Task: estimate the HSE06 hybrid DFT result for interstitial Lu in M-type LuTaO4 (C2/c).
Answer: (-2/-3) triple acceptor level above the valence band 5.57 eV and (-2/-3) triple acceptor level below the conduction band 0.15 eV

Q: What does HSE06 hybrid DFT give for the point defect H_i in Dy2 O3 (#206) (remark: 4f levels left out)?
A: The (+1/-1) transition level above the valence band is 3.43 eV and the (+1/-1) transition level below the conduction band is 2.05 eV.

Q: What does r2SCAN with HSE06 band edges give for the point defect O_i in Al4 C1 O4 (#36) (remark: further charges may be stable)?
A: The (0/-2) transition level above the valence band is 3.49 eV and the (0/-2) transition level below the conduction band is 1.69 eV.

Q: What does r2SCAN+rVV10 with HSE06 band edges give for the point defect Cl_O in C14H11LiO4 (#2) (site 2i at 0.34 0.28 0.1)?
A: The (+1/0) donor level above the valence band is 2.69 eV, the (+1/0) donor level below the conduction band is 1.75 eV, the (0/-1) acceptor level above the valence band is 4.32 eV and the (0/-1) acceptor level below the conduction band is 0.12 eV.

Task: estimate the DD-RSH-CAM result for the point defect Si_C in rhombohedral B4C (#166) (site 3a at 0 0 0).
Answer: (+2/+1) double donor level above the valence band 0.06 eV, (+2/+1) double donor level below the conduction band 2.61 eV, (+1/0) donor level above the valence band 0.75 eV and (+1/0) donor level below the conduction band 1.91 eV

Task: estimate the HSE06 hybrid DFT result for the point defect La_Ba in Ba1 F6 Pb1 (#148) (remark: further charges may be stable).
Answer: (+1/-1) transition level above the valence band 4.27 eV and (+1/-1) transition level below the conduction band 1.09 eV

Task: estimate the r2SCAN+rVV10 with HSE06 band edges result for the point defect S_i in S3 Se1 Zr2 (#12) (remark: further charges may be stable).
Answer: (0/-2) transition level above the valence band 1.09 eV and (0/-2) transition level below the conduction band 0.25 eV

Q: What does r2SCAN meta-GGA give for the La_Zr–Ti_Zr pair in monoclinic ZrO2?
A: The (0/-1) acceptor level above the valence band is 0.41 eV and the (-1/-2) double acceptor level above the valence band is 3.68 eV.

Q: What does r2SCAN meta-GGA give for the Ga_Si–Sn_Si pair in alpha-quartz SiO2 (#154)?
A: The (0/-1) acceptor level above the valence band is 0.88 eV.

Task: estimate the DD-RSH-CAM result for the point defect In_Sr in monoclinic double perovskite Sr2InNbO6.
Answer: (+1/-1) transition level above the valence band 4.29 eV and (+1/-1) transition level below the conduction band 2.25 eV

Q: What does PBE0 give for the C_Al–Zr_Al pair in α-Al2O3 (#167) (remark: C_Al–Zr_Al(-3) has rearranged away from the named sites; the host may rearrange around C_Al–Zr_Al(-3); C_Al–Zr_Al(-4) has rearranged away from the named sites; the host may rearrange around C_Al–Zr_Al(-4))?
A: The (-3/-4) transition level above the valence band is 6.55 eV.

Q: What does r2SCAN+rVV10 with HSE06 band edges give for Mn on Zn's site in Sr2ZnSbP (P21/m)?
A: The (0/-1) acceptor level above the valence band is 0.96 eV and the (0/-1) acceptor level below the conduction band is 0.03 eV.

Q: What does DD-RSH-CAM give for the point defect V_N in N6 Sr5 Ti2 (#15) (site 8f at 0.06 0.48 0.38)?
A: The (+2/+1) double donor level above the valence band is 1.43 eV, the (+2/+1) double donor level below the conduction band is 1.65 eV, the (+1/0) donor level above the valence band is 2.84 eV and the (+1/0) donor level below the conduction band is 0.24 eV.

Task: estimate the r2SCAN+rVV10 with HSE06 band edges result for the point defect F_Te in Ag2 Al2 S1 Te3 (#5) (site 2a at 0 0.7 0).
Answer: (+1/-1) transition level above the valence band 1.17 eV and (+1/-1) transition level below the conduction band 0.98 eV

Task: estimate the r2SCAN with HSE06 band edges result for Mo on As's site in TiAs2O7 (C2/c) (remark: further charges may be stable).
Answer: (+1/0) donor level above the valence band 3.76 eV and (+1/0) donor level below the conduction band 0.82 eV

Q: What does HSE06 hybrid DFT give for O on N's site in Ba4B2ON4 (Cmce) (remark: further charges may be stable)?
A: The (+1/-1) transition level above the valence band is 3.28 eV and the (+1/-1) transition level below the conduction band is 0.73 eV.

Q: What does r2SCAN with HSE06 band edges give for interstitial H in SrAl2O4 (P63)?
A: The (+1/-1) transition level above the valence band is 3.93 eV and the (+1/-1) transition level below the conduction band is 1.90 eV.

Q: What does DD-RSH-CAM give for the point defect V_Si in Ca1 Mg1 Si1 (#62) (remark: further charges may be stable)?
A: The (+2/+1) double donor level above the valence band is 0.16 eV, the (+2/+1) double donor level below the conduction band is 0.05 eV, the (+1/0) donor level above the valence band is 0.19 eV and the (+1/0) donor level below the conduction band is 0.01 eV.

Q: What does r2SCAN with HSE06 band edges give for the point defect Mn_Al in Al2 S4 Sr1 (#70) (site 32h at 0.08 0.3 0.25) (remark: further charges may be stable)?
A: The (+1/0) donor level above the valence band is 1.02 eV, the (+1/0) donor level below the conduction band is 3.79 eV, the (0/-1) acceptor level above the valence band is 1.80 eV and the (0/-1) acceptor level below the conduction band is 3.01 eV.

Task: estimate the HSE06 hybrid DFT result for the point defect N_O in Hf3 O8 Ti1 (#121) (site 8i at 0.22 0.22 0.41).
Answer: (+3/+1) transition level above the valence band 1.89 eV, (+3/+1) transition level below the conduction band 3.27 eV, (+1/-1) transition level above the valence band 2.22 eV and (+1/-1) transition level below the conduction band 2.94 eV

Task: estimate the HSE06 hybrid DFT result for interstitial H in In2TiO5 (Pnma).
Answer: (+1/0) donor level above the valence band 3.69 eV and (+1/0) donor level below the conduction band 0.00 eV

Task: estimate the r2SCAN with HSE06 band edges result for Al vacancy in Ba3Al4O9 (P-1) (site 2i at 0.41 0.18 0.81) (remark: further charges may be stable).
Answer: (-1/-2) double acceptor level above the valence band 2.40 eV, (-1/-2) double acceptor level below the conduction band 3.02 eV, (-2/-3) triple acceptor level above the valence band 2.46 eV and (-2/-3) triple acceptor level below the conduction band 2.96 eV

Task: estimate the HSE06 hybrid DFT result for the point defect B_As in quartz-type BAsO4 (#152).
Answer: (-1/-2) double acceptor level above the valence band 3.21 eV and (-1/-2) double acceptor level below the conduction band 3.36 eV

Task: estimate the r2SCAN+rVV10 with HSE06 band edges result for As on Te's site in K2Te3 (Pnma) (site 4c at 0.38 0.25 0.19) (remark: further charges may be stable).
Answer: (0/-1) acceptor level above the valence band 0.93 eV and (0/-1) acceptor level below the conduction band 0.33 eV